DFT results

According to hybrid DFT (HSE06), the point defect N_O in Ba2NdSbO6 (space group R-3, rhombohedral) (remark: 4f levels left out) has a (+2/+3) triple donor level above the valence band of 0.38 eV, a (+2/+3) triple donor level below the conduction band of 5.35 eV, a (0/+2) transition level above the valence band of 1.55 eV, a (0/+2) transition level below the conduction band of 4.17 eV, a (-1/0) acceptor level above the valence band of 2.25 eV and a (-1/0) acceptor level below the conduction band of 3.48 eV.
At the DFT-PBEsol level, Ba2InSbP (space group P21/m, monoclinic) (at 2 GPa) shows an average volume per atom of 32.2 Å³/atom.
At the AMSET (on HSE06's bands) level, Ag2CdSnTe4 (space group I-4) (wavelength: 980, thickness: 1500, diameter: 30, bias: 3, gap: HSE06, bands: hse06) shows a μe in the photodiode of 1650.0 cm² V⁻¹ s⁻¹ and a mobility μp of holes in the photodiode material of 121.6 cm² V⁻¹ s⁻¹.
According to OFR2, Sn2PtSeS5 (space group Cm, monoclinic) (remark: doubtful) has a harmonic average of the effective mass of holes over crystal directions of 1.227 m_0.
At the DFT (r2SCAN) level, Mn3Cu2Be11 (space group Pm-3m, cubic) shows a modulus of elasticity in shear of 75 GPa and a Young's modulus E of 187 GPa.
At the DFT (r2SCAN) level, YCu4Ge2 (space group P42/mnm) shows an abs. cross section per particle volume (small sphere in water, 400–700 nm) of 19 μm²/μm³ and an abs. cross section per particle volume (small sphere in water, 700–1350 nm) of 5.6 μm²/μm³.
According to r2SCAN with HSE06 band edges, the point defect P_N in β-SrCN2 (space group R-3m, rhombohedral) (in the growth limit that most favours this defect) has a formation energy E_f of the defect with charge +1 for a Fermi level at the top of the valence band of 0.78 eV, a formation energy E_f of the defect with charge 0 for a Fermi level at the top of the valence band of 1.82 eV, a formation energy E_f of the defect with charge -1 for a Fermi level at the top of the valence band of 6.34 eV and a formation energy E_f of the defect with charge -2 for a Fermi level at the top of the valence band of 10.85 eV.
According to r2SCAN+rVV10 with HSE06 band edges, F-43m GaP(100) deposited on P41212 SiO2(001) has a VBO (GaP relative to SiO2) of 3.41 eV and a CBO (GaP relative to SiO2) of -1.94 eV.